compound	method	remark	result
non-crystalline C₂₁N₃₈Si₄₁ (mass density 2.297 g cm⁻³)	r²SCAN+rVV10	a learned potential made the glass	Young's modulus of elasticity 158 GPa; average bond length 1.792 Å; ΔE_form -0.376 eV per atom; hydrostatic pressure -6.6 GPa
non-crystalline C₅₄N₁₈Si₂₈ (mass density 2.683 g cm⁻³)	r²SCAN+rVV10	a learned potential made the glass	Young's modulus of elasticity 272.126 GPa; mean coordination number (MCN) 3.435; average bond length 1.705 Å; ΔE_form 0.024 eV per atom; hydrostatic pressure -4.006 GPa
non-crystalline B₀.₇₈H₀.₂₂ (mass density 1.967 g cm⁻³)	r²SCAN+rVV10	a learned potential made the glass	Young's modulus of elasticity 229.568 GPa; mean coordination number (MCN) 6.087; average bond length 1.783 Å; ΔE_form 0.108 eV per atom; hydrostatic pressure 1.766 GPa
amorphous C81H19 at 2.482 g/cm³	r²SCAN+rVV10	a learned potential made the glass	Young's modulus of elasticity 370.362 GPa; mean coordination number (MCN) 3.417; average bond length 1.488 Å; ΔE_form 0.422 eV per atom; hydrostatic pressure 7.537 GPa